| compound | space group | case | theory | remark | result |
|---|---|---|---|---|---|
| tetragonal NbS (niobium(II) sulfide) | No. 109 | - | r2SCAN | - | R at λ = 450 nm 50 %; R at λ = 550 nm 52 %; R at λ = 633 nm 45 %; R at λ = 650 nm 44 % |
| PbFCl-type yttrium sulfofluoride | - | neutral vacant F site, F-rich limit | r2SCAN | - | ΔEf 6.09 eV |
| tetragonal Al3Pd2Rh | No. 123 | - | r2SCAN | - | mean Bader effective charge QB of Rh -2.20 e; mean Bader effective charge QB of Pd -1.76 e; mean Bader effective charge QB of Al 1.91 e |
| W5TeO18 | P-3 | - | r2SCAN+U | without LO-TO splitting | top zone-centre optical mode 1055 cm^-1 |
| orthorhombic Cu5Ge | No. 65 | - | r2SCAN | - | width of the photon-energy range with hyperbolic dispersion 0.00 eV; mean interband ε″ (800–2500 nm) 28 |
| AuSbO3 | C2/m | - | r2SCAN | - | C44 6.5 GPa; C55 18.2 GPa; C66 31.9 GPa; C15 8.5 GPa; C25 2.4 GPa; C35 25.1 GPa |
| orthorhombic Al2IrSc | No. 63 | - | r2SCAN | - | scandium 3d density of states at the Fermi energy per eV per scandium atom 0.82; iridium 5d density of states at the Fermi energy per eV per iridium atom 0.36; aluminum 3p density of states at the Fermi energy per eV per aluminum atom 0.40 |
| TlPuSiS4 | P-1 | - | r2SCAN+rVV10 | - | Si 3p orbital occupancy per atom 2.2; S 3p orbital occupancy per atom 4.6; sulfur 3p band centre (filled states only, valence band top at zero) -2.97 eV |
| TaVCo2Sn2 | Pm | - | r2SCAN shifted to the HSE06 gap | - | calculated onset–gap separation (E_onset − E_gap) 0.32 eV; photon energy hν at the 10 per micron onset of direct absorption 1.82 eV; direct absorption coefficient at 589 nm 80 per μm; photovoltaic efficiency limit of a 0.5 μm film from direct optical transitions 23.7 % |
| orthorhombic Ag3NbSe2Te2 | No. 35 | - | r2SCAN+rVV10 and r2SCAN | - | C44 7.6 GPa; C55 6.2 GPa; C66 17.9 GPa |
| PbMn2O6 | P-31m | - | r2SCAN+U shifted to the HSE06 gap | - | index of refraction at 589 nm for light polarized perpendicular to the c-axis 2.94; nc(589 nm) 2.80 |
| Mg4SSe2Te | P-4m2 | +1.6% uniaxial strain along [110] | r2SCAN | without LO-TO splitting | top zone-centre optical mode 339 cm^-1 |